{"formula": "monoclinic ordered Hf0.5Zr0.5Se0.5S2.5", "sg": "Pm, monoclinic", "xc": "r²SCAN with spin–orbit coupling", "spin splitting of the valence band [meV]": 2, "magnitude of the conduction-band spin splitting [meV]": 1, "linear spin-splitting coefficient of the conduction band [eV Å]": 0.06}
{"formula": "cubic ordered Mg0.75Cd0.25Po", "sg": "P-43m, cubic", "xc": "r²SCAN with spin–orbit coupling", "spin splitting of the valence band [meV]": 0.00, "magnitude of the conduction-band spin splitting [meV]": 0.00}
{"formula": "rhombohedral ZrH2Po", "sg": "R3m, rhombohedral", "xc": "r²SCAN with spin–orbit coupling", "spin splitting of the valence band [meV]": 390, "magnitude of the conduction-band spin splitting [meV]": 63}
{"formula": "monoclinic Be(BH4)2", "sg": "C2/c, monoclinic", "xc": "r²SCAN with spin–orbit coupling", "spin splitting of the valence band [meV]": 0.00, "valence-band spin-splitting coefficient α [eV Å]": 0.00, "magnitude of the conduction-band spin splitting [meV]": 0.00, "linear spin-splitting coefficient of the conduction band [eV Å]": 0.00}
{"formula": "orthorhombic Ag2HgF4", "sg": "Imma, orthorhombic", "xc": "r²SCAN with spin–orbit coupling", "spin splitting of the valence band [meV]": 0.00, "valence-band spin-splitting coefficient α [eV Å]": 0.00, "magnitude of the conduction-band spin splitting [meV]": 0.00, "linear spin-splitting coefficient of the conduction band [eV Å]": 0.00}
{"formula": "triclinic C24H36N10Ni", "sg": "P-1, triclinic", "xc": "r²SCAN with spin–orbit coupling", "spin splitting of the valence band [meV]": 0.00, "valence-band spin-splitting coefficient α [eV Å]": 0.00, "magnitude of the conduction-band spin splitting [meV]": 0.00, "linear spin-splitting coefficient of the conduction band [eV Å]": 0.00}
{"formula": "monoclinic thallium tetrachloroaurate (TlAuCl4)", "sg": "C2/c, monoclinic", "xc": "r²SCAN with spin–orbit coupling", "spin splitting of the valence band [meV]": 0.00, "valence-band spin-splitting coefficient α [eV Å]": 0.00, "magnitude of the conduction-band spin splitting [meV]": 0.00, "linear spin-splitting coefficient of the conduction band [eV Å]": 0.00}
{"formula": "SrZnSnF6", "sg": "P312", "xc": "r²SCAN with spin–orbit coupling", "spin splitting of the valence band [meV]": 1, "magnitude of the conduction-band spin splitting [meV]": 0.00, "linear spin-splitting coefficient of the conduction band [eV Å]": 0.07}
{"formula": "rhombohedral La3BiO6", "sg": "R-3, rhombohedral", "xc": "r²SCAN with spin–orbit coupling", "spin splitting of the valence band [meV]": 0.00, "valence-band spin-splitting coefficient α [eV Å]": 0.00, "magnitude of the conduction-band spin splitting [meV]": 0.00, "linear spin-splitting coefficient of the conduction band [eV Å]": 0.00}
{"formula": "tetragonal Sr4SbPO", "sg": "I4mm, tetragonal", "xc": "r²SCAN with spin–orbit coupling", "spin splitting of the valence band [meV]": 0.00, "magnitude of the conduction-band spin splitting [meV]": 0.00}
{"formula": "orthorhombic potassium tetrahydrogallate (KGaH4)", "sg": "Pnma, orthorhombic", "xc": "r²SCAN with spin–orbit coupling", "spin splitting of the valence band [meV]": 0.00, "valence-band spin-splitting coefficient α [eV Å]": 0.00, "magnitude of the conduction-band spin splitting [meV]": 0.00, "linear spin-splitting coefficient of the conduction band [eV Å]": 0.00}
{"formula": "Na3LiCe2S6", "sg": "C2/m", "xc": "r²SCAN with spin–orbit coupling", "spin splitting of the valence band [meV]": 0.00, "valence-band spin-splitting coefficient α [eV Å]": 0.00, "magnitude of the conduction-band spin splitting [meV]": 0.00, "linear spin-splitting coefficient of the conduction band [eV Å]": 0.00}
{"formula": "orthorhombic K2SnO2", "sg": "P2_12_12_1, orthorhombic", "xc": "r²SCAN with spin–orbit coupling", "spin splitting of the valence band [meV]": 0.00, "valence-band spin-splitting coefficient α [eV Å]": 0.06, "magnitude of the conduction-band spin splitting [meV]": 9, "linear spin-splitting coefficient of the conduction band [eV Å]": 0.10}
{"formula": "tetragonal Fr2SeI4", "sg": "I4/mmm, tetragonal", "xc": "r²SCAN with spin–orbit coupling", "spin splitting of the valence band [meV]": 0.00, "valence-band spin-splitting coefficient α [eV Å]": 0.00, "magnitude of the conduction-band spin splitting [meV]": 0.00, "linear spin-splitting coefficient of the conduction band [eV Å]": 0.00}
{"formula": "monoclinic K2CaZn2Se4", "sg": "C2/m, monoclinic", "xc": "r²SCAN with spin–orbit coupling", "spin splitting of the valence band [meV]": 0.00, "valence-band spin-splitting coefficient α [eV Å]": 0.00, "magnitude of the conduction-band spin splitting [meV]": 0.00, "linear spin-splitting coefficient of the conduction band [eV Å]": 0.00}
{"formula": "ScTaSi2O8", "sg": "I-4m2", "xc": "r²SCAN with spin–orbit coupling", "spin splitting of the valence band [meV]": 0.00, "magnitude of the conduction-band spin splitting [meV]": 38, "linear spin-splitting coefficient of the conduction band [eV Å]": 0.17}